{"formula": "Hf₂MnIr", "sg": "#225", "xc": "r2SCAN meta-GGA", "Hf-5d N(EF) per eV per Hf atom": 0.11, "Mn-3d N(EF) per eV per Mn atom": 0.13, "Ir-5d N(EF) per eV per Ir atom": 0.039}
{"formula": "V₂Pd₄Pt₃", "sg": "#12", "xc": "r2SCAN meta-GGA", "V-3d N(EF) per eV per V atom": 1.45, "Pd-4d N(EF) per eV per Pd atom": 0.43, "Pt-5d N(EF) per eV per Pt atom": 0.64}
{"formula": "Ti3Zn3C", "sg": "Fd-3m", "xc": "r2SCAN meta-GGA", "Ti-3d N(EF) per eV per Ti atom": 1.00, "Zn-3d N(EF) per eV per Zn atom": 0.014, "C-2p N(EF) per eV per C atom": 0.056}
{"formula": "Mn3Fe", "sg": "Cmmm", "xc": "r2SCAN meta-GGA", "Mn-3d N(EF) per eV per Mn atom": 0.45, "Fe-3d N(EF) per eV per Fe atom": 0.73}
{"formula": "YSc2Au4Zn", "sg": "R-3m", "xc": "r2SCAN meta-GGA", "Y-4d N(EF) per eV per Y atom": 0.48, "Sc-3d N(EF) per eV per Sc atom": 0.75, "Au-5d N(EF) per eV per Au atom": 0.058, "Zn-3d N(EF) per eV per Zn atom": 0.005}
{"formula": "Sc₃Ru₂In", "sg": "#123", "xc": "r2SCAN meta-GGA", "Sc-3d N(EF) per eV per Sc atom": 0.44, "Ru-4d N(EF) per eV per Ru atom": 0.33, "In-5s N(EF) per eV per In atom": 0.029, "In-5p N(EF) per eV per In atom": 0.31}
{"formula": "LaIn8", "sg": "I4/mmm", "xc": "r2SCAN meta-GGA", "La-5d N(EF) per eV per La atom": 0.73, "La-4f N(EF) per eV per La atom": 0.20, "In-5s N(EF) per eV per In atom": 0.13, "In-5p N(EF) per eV per In atom": 0.34}
{"formula": "TiCo10B3", "sg": "Fm-3m", "xc": "r2SCAN meta-GGA", "Ti-3d N(EF) per eV per Ti atom": 0.42, "Co-3d N(EF) per eV per Co atom": 0.86, "B-2p N(EF) per eV per B atom": 0.18}
{"formula": "tantalum iridium telluride", "sg": "#8", "xc": "r²SCAN+rVV10", "Ir-5d N(EF) per eV per Ir atom": 0.021, "Ta-5d N(EF) per eV per Ta atom": 0.14, "Te-5s N(EF) per eV per Te atom": 0.001, "Te-5p N(EF) per eV per Te atom": 0.061}
{"formula": "SrLaIn₆", "sg": "#25", "xc": "r2SCAN meta-GGA", "Sr-4d N(EF) per eV per Sr atom": 0.36, "La-5d N(EF) per eV per La atom": 0.68, "La-4f N(EF) per eV per La atom": 0.10, "In-5s N(EF) per eV per In atom": 0.059, "In-5p N(EF) per eV per In atom": 0.27}
{"formula": "CsPdNpSe3", "sg": "Cmcm", "xc": "r²SCAN+rVV10", "Pd-4d N(EF) per eV per Pd atom": 0.69, "Np-6d N(EF) per eV per Np atom": 0.15, "Np-5f N(EF) per eV per Np atom": 0.74, "Se-4p N(EF) per eV per Se atom": 0.31}
{"formula": "Fe₄Pd₃Pt₂", "sg": "#12", "xc": "r2SCAN meta-GGA", "Fe-3d N(EF) per eV per Fe atom": 0.92, "Pd-4d N(EF) per eV per Pd atom": 0.29, "Pt-5d N(EF) per eV per Pt atom": 0.27}
{"formula": "V₁₁Al", "sg": "#71", "xc": "r2SCAN meta-GGA", "V-3d N(EF) per eV per V atom": 1.20, "Al-3p N(EF) per eV per Al atom": 0.28}
{"formula": "La₂AgAu₄Ge₃", "sg": "#115", "xc": "r2SCAN meta-GGA", "La-5d N(EF) per eV per La atom": 0.92, "La-4f N(EF) per eV per La atom": 0.13, "Ag-4d N(EF) per eV per Ag atom": 0.057, "Au-5d N(EF) per eV per Au atom": 0.11, "Ge-4s N(EF) per eV per Ge atom": 0.039, "Ge-4p N(EF) per eV per Ge atom": 0.38}
{"formula": "Hf₂AsS₂", "sg": "#166", "xc": "r²SCAN+rVV10", "Hf-5d N(EF) per eV per Hf atom": 0.57, "As-4s N(EF) per eV per As atom": 0.011, "As-4p N(EF) per eV per As atom": 0.084, "S-3p N(EF) per eV per S atom": 0.13}
{"formula": "terbium hexaboride", "sg": "#221", "xc": "r2SCAN meta-GGA", "Tb-5d N(EF) per eV per Tb atom": 0.37, "B-2p N(EF) per eV per B atom": 0.059}
{"formula": "Mo3CrRh6", "sg": "P21/m", "xc": "r2SCAN meta-GGA", "Mo-4d N(EF) per eV per Mo atom": 0.71, "Cr-3d N(EF) per eV per Cr atom": 0.75, "Rh-4d N(EF) per eV per Rh atom": 0.55}
{"formula": "Ca₃Y", "sg": "#187", "xc": "r2SCAN meta-GGA", "Ca-3d N(EF) per eV per Ca atom": 0.38, "Y-4d N(EF) per eV per Y atom": 0.47}
{"formula": "CuSn₂", "sg": "#62", "xc": "r2SCAN meta-GGA", "Cu-3d N(EF) per eV per Cu atom": 0.088, "Sn-5s N(EF) per eV per Sn atom": 0.095, "Sn-5p N(EF) per eV per Sn atom": 0.36}
{"formula": "cobalt(II) sulfide", "sg": "#176", "xc": "r2SCAN meta-GGA", "Co-3d N(EF) per eV per Co atom": 0.51, "S-3p N(EF) per eV per S atom": 0.17}
{"formula": "ScCrIr₂Sb₂", "sg": "#31", "xc": "r2SCAN meta-GGA", "Sc-3d N(EF) per eV per Sc atom": 0.68, "Cr-3d N(EF) per eV per Cr atom": 1.02, "Ir-5d N(EF) per eV per Ir atom": 0.37, "Sb-5s N(EF) per eV per Sb atom": 0.028, "Sb-5p N(EF) per eV per Sb atom": 0.45}
{"formula": "BaRh₂Zn₃", "sg": "#191", "xc": "r2SCAN meta-GGA", "Ba-5d N(EF) per eV per Ba atom": 0.32, "Rh-4d N(EF) per eV per Rh atom": 0.29, "Zn-3d N(EF) per eV per Zn atom": 0.007}
{"formula": "Ba₃BiO", "sg": "#221", "xc": "r²SCAN+rVV10", "Ba-5d N(EF) per eV per Ba atom": 0.81, "Bi-6s N(EF) per eV per Bi atom": 0.012, "Bi-6p N(EF) per eV per Bi atom": 0.083, "O-2p N(EF) per eV per O atom": 0.015}
{"formula": "Fe₃Pd₄Cu", "sg": "#139", "xc": "r2SCAN meta-GGA", "Fe-3d N(EF) per eV per Fe atom": 0.92, "Pd-4d N(EF) per eV per Pd atom": 0.21, "Cu-3d N(EF) per eV per Cu atom": 0.16}
{"formula": "BaRh", "sg": "#166", "xc": "r²SCAN+rVV10", "Ba-5d N(EF) per eV per Ba atom": 0.50, "Rh-4d N(EF) per eV per Rh atom": 1.42}
{"formula": "TiRu₇O₁₆", "sg": "#71", "xc": "r2SCAN meta-GGA", "Ti-3d N(EF) per eV per Ti atom": 0.096, "Ru-4d N(EF) per eV per Ru atom": 0.76, "O-2p N(EF) per eV per O atom": 0.12}
{"formula": "Rb₂Cu₃ZnF₁₂", "sg": "#166", "xc": "r2SCAN meta-GGA", "Cu-3d N(EF) per eV per Cu atom": 0.93, "Zn-3d N(EF) per eV per Zn atom": 0.004, "F-2p N(EF) per eV per F atom": 0.12}
{"formula": "CoPd4Cu", "sg": "P4/mmm", "xc": "r2SCAN meta-GGA", "Co-3d N(EF) per eV per Co atom": 1.60, "Pd-4d N(EF) per eV per Pd atom": 0.52, "Cu-3d N(EF) per eV per Cu atom": 0.23}
{"formula": "Y₂Pd₄SnGe₃", "sg": "#115", "xc": "r2SCAN meta-GGA", "Y-4d N(EF) per eV per Y atom": 0.78, "Pd-4d N(EF) per eV per Pd atom": 0.32, "Sn-5s N(EF) per eV per Sn atom": 0.086, "Sn-5p N(EF) per eV per Sn atom": 0.31, "Ge-4s N(EF) per eV per Ge atom": 0.055, "Ge-4p N(EF) per eV per Ge atom": 0.48}
{"formula": "Eu₂Rh₅B₄", "sg": "#69", "xc": "r2SCAN meta-GGA", "Eu-5d N(EF) per eV per Eu atom": 0.14, "Eu-4f N(EF) per eV per Eu atom": 1.50, "Rh-4d N(EF) per eV per Rh atom": 0.21, "B-2p N(EF) per eV per B atom": 0.13}
{"formula": "Co3FeS8", "sg": "R-3", "xc": "r2SCAN meta-GGA", "Co-3d N(EF) per eV per Co atom": 0.54, "Fe-3d N(EF) per eV per Fe atom": 0.35, "S-3p N(EF) per eV per S atom": 0.18}
{"formula": "Ti₃VGa₂", "sg": "#164", "xc": "r2SCAN meta-GGA", "Ti-3d N(EF) per eV per Ti atom": 1.01, "V-3d N(EF) per eV per V atom": 0.94, "Ga-4s N(EF) per eV per Ga atom": 0.013, "Ga-4p N(EF) per eV per Ga atom": 0.089}